DFT results

GaAl2Sb3 [P3m1]
functional: GGA-PBEsol
unit-cell volume: 173.8 Å³
number of atoms in the cell: 6

BaZn2Sb [P4mm]
functional: PET-OMat-S (machine-learned potential)
unit-cell volume (4 atoms): 119.0 Å³
volume per atom: 29.74 Å³

IrRu3 [Pmmm]
functional: r²SCAN
unit-cell volume: 54.79 Å³
number of atoms in the cell: 4
volume per atom: 13.70 Å³

Ta2VOs [Fm-3m]
functional: r²SCAN
unit-cell volume (Z = 4): 252.2 Å³
volume per atom: 15.76 Å³

Zn4S2SeTe [P3m1]
functional: GGA-PBEsol
unit-cell volume: 352.2 Å³
number of atoms in the cell: 16

Hf2FeSi2 [P4/mbm]
functional: r²SCAN
unit-cell volume (Z = 2): 158.4 Å³

Sr2InO3H [I4mm]
functional: DFT-LDA
unit-cell volume: 212.1 Å³
number of formula units Z: 2

Tl2BiO5 [C2/c]
functional: GGA-PBEsol
unit-cell volume (Z = 4): 487.1 Å³
volume per atom: 15.22 Å³